DFT (PBEsol) predicts that NaFeO3 [R-3] has a cell volume (hexagonal axes) of 327.2 Å³ and a number of formula units Z of 6.
DFT (r2SCAN) gives Al₃As₂Sb [#36] a cell volume of 598.8 Å³, a number of atoms in the cell of 24 and a volume per atom of 24.95 Å³.
DFT (PBEsol) gives AsBa₄P₃Zn₂ [#1] a cell volume of 587.5 Å³, a number of atoms in the cell of 20 and a volume per atom of 29.38 Å³.
r2SCAN+SOC predicts that PtZn₃ [#139] has a cell volume (Z = 2) of 111.3 Å³.
DFT (PBEsol) predicts that Ag2AuCoO4 [Pm] has a cell volume of 113.5 Å³, a number of formula units Z of 1 and a volume per atom of 14.19 Å³.
DFT (r2SCAN) gives CoH₁₂IrY₂ [#166] a cell volume (hexagonal axes, 48 atoms) of 376.8 Å³.
DFT (PBEsol) gives LiCl2 [P-1] a cell volume of 135.6 Å³ and a number of atoms in the cell of 6.
DFT (r2SCAN) predicts that In₅Zn [#140] has a cell volume of 595.7 Å³ and a number of formula units Z of 4.